Simulation summary

Calculations on the cadmium cobalt fluoride CdCoF₅ (Immm, No. 71) with r²SCAN yield a V/N of 14.2 Å³ per atom.
Calculations on intermetallic CaMgPt₂Ga (I-4m2, No. 119) with r²SCAN yield an EFG tensor eigenvalue Vzz for Ca of 3.32 ×10²¹ V/m², an electric field gradient asymmetry η at the calcium nucleus of 0.00, an absolute value of eQV_zz/h at the calcium nucleus of 3.27 MHz, a highest Ca NQR frequency of 0.701 MHz, an EFG tensor eigenvalue Vzz for Mg of 0.20 ×10²¹ V/m² and an electric field gradient asymmetry η at the magnesium nucleus of 0.00.
Calculations on intermetallic Na₄HgTl₃ (P-4m2, No. 115) with r²SCAN yield a colour parameter L* of 87, an a* of -2, a b* value of 6 and a chroma in the CIE L*a*b* colour space of 7.
With r²SCAN, we obtain for In2S3 (R-3c) a binding energy Eb of the Frohlich hole polaron of 48 meV and a binding energy Eb of the Frohlich electron polaron of 17 meV.
Calculations on a neutral lanthanum-site vacancy (site 1 of 2) in AsLa₂O₂PPd₂ (P4mm, No. 99) (32-atom supercell) with optB86b-vdW yield a density of electronic states g(E) within roughly 0.4 eV on either side of the Fermi level of 0.342 states/eV per atom.
With r2SCAN+D4, we obtain for Mo2N (I41/amd) a net magnetic moment μ of 0.00 μB per atom.
With r²SCAN, we obtain for B₂O₆Rb₂Th (R-3m, No. 166) an EFG tensor eigenvalue Vzz for Rb of 4.23 ×10²¹ V/m², an electric field gradient asymmetry η at the rubidium nucleus of 0.00, an absolute value of eQV_zz/h at the rubidium nucleus of 13.6 MHz, a highest Rb NQR frequency of 6.82 MHz, an EFG tensor eigenvalue Vzz for Th of -3.30 ×10²¹ V/m² and an electric field gradient asymmetry η at the thorium nucleus of 0.00.
Calculations on filled skutterudite Co₄GaSb₁₂ with r²SCAN yield a shear modulus of 57.2 GPa, an elastic modulus (E) of 142 GPa, a Poisson's ratio ν of 0.24, a ρ of 7.78 g/cm³, a bulk modulus of 91.2 GPa and a Ranganathan–Ostoja-Starzewski anisotropy index of 0.27.